DFT results

CuBa₂O₃ (Immm)
functional: rev-vdW-DF2
volume of the conventional unit cell: 203.8 Å³
number of atoms in the cell: 12
volume per atom: 16.98 Å³

AlGa₅N₂As₄ (Cm)
functional: DFT-r2SCAN
volume of the conventional unit cell: 441.0 Å³
number of atoms in the cell: 24
volume per atom: 18.38 Å³

β-quartz GeO2 (P6222)
functional: DFT (LDA)
volume of the conventional unit cell: 140.5 Å³
number of formula units Z: 3
volume per atom: 15.61 Å³

HfSe₂ (Pnma)
functional: SevenNet-l3i5 (machine-learned potential)
volume of the conventional unit cell: 249.7 Å³
number of formula units Z: 4

Mg₄ZnSe₂Te₃ (I-4m2)
functional: DFT-r2SCAN
volume of the conventional unit cell: 592.3 Å³
number of formula units Z: 2
volume per atom: 29.62 Å³

AlZn₂CuS₄ (I-42m)
functional: optB88-vdW
volume of the conventional unit cell (Z = 2): 312.7 Å³

Ge₂Sn₄Se₅Te (P3m1)
functional: PET-OMat-S (machine-learned potential)
volume of the conventional unit cell: 330.0 Å³
number of atoms in the cell: 12
volume per atom: 27.50 Å³

NbTi₃ZrN₅ (I4mm)
functional: PET-OMat-S (machine-learned potential)
volume of the conventional unit cell: 210.4 Å³
number of formula units Z: 2

HfMo₄SiN₂ (P-6m2)
functional: DFT-HSE06
volume of the conventional unit cell: 108.0 Å³
number of formula units Z: 1
volume per atom: 13.50 Å³

LaAsS (Pnma)
functional: r²SCAN+rVV10
volume of the conventional unit cell (Z = 4): 284.5 Å³
volume per atom: 23.71 Å³

La₅KSe₈ (I-4)
functional: r²SCAN+rVV10
volume of the conventional unit cell: 759.1 Å³
number of atoms in the cell: 28
volume per atom: 27.11 Å³

rock salt NiO
functional: DFT-PBEsol
volume of the conventional unit cell: 68.97 Å³
number of formula units Z: 4

NiCs₂F₆ (Fm-3m)
functional: LAK
volume of the conventional unit cell (Z = 4): 692.9 Å³

BaSrBiSb5 (P4/mmm)
functional: DFT-PBE
volume of the conventional unit cell: 249.5 Å³
number of formula units Z: 1

La₄GeSb (P2₁/m)
functional: r²SCAN+SOC
volume of the conventional unit cell: 394.5 Å³
number of formula units Z: 2

RhRuBa₂Ge₂ (P-4m2)
functional: BEEF-vdW
volume of the conventional unit cell: 166.2 Å³
number of formula units Z: 1

BiSr₂I (R-3m)
functional: r²SCAN+rVV10
volume of the conventional unit cell (hexagonal axes, Z = 3): 483.1 Å³

TiAgIn (Cmcm)
functional: DFT-r2SCAN
volume of the conventional unit cell: 221.6 Å³
number of atoms in the cell: 12
volume per atom: 18.47 Å³

In₃Ag₂ (P-3m1)
functional: DFT-r2SCAN
volume of the conventional unit cell: 114.5 Å³
number of atoms in the cell: 5

NiTiGe (Pnma)
functional: DFT-r2SCAN
volume of the conventional unit cell: 164.7 Å³
number of atoms in the cell: 12
volume per atom: 13.73 Å³

SrZrPd2Bi2 (R3m)
functional: LAK
volume of the conventional unit cell (hexagonal axes): 491.6 Å³
number of formula units Z: 3

ZrPbSe₃ (Amm2)
functional: DFT-PBEsol
volume of the conventional unit cell: 289.2 Å³
number of formula units Z: 2

SrSiP₂ (I-42d)
functional: DFT-r2SCAN
volume of the conventional unit cell: 368.0 Å³
number of atoms in the cell: 16

C₅H₁₁NO₂S (C2/c)
functional: r²SCAN+rVV10
volume of the conventional unit cell (Z = 8): 1382 Å³